First-principles data

compound, symmetry, system, functional, surface electron affinity (EA) [eV]
SrTaF7 (10-1), P2_1/m, "F-terminated, with 2 F beneath, from the bulk band edges", HSE06, 3.3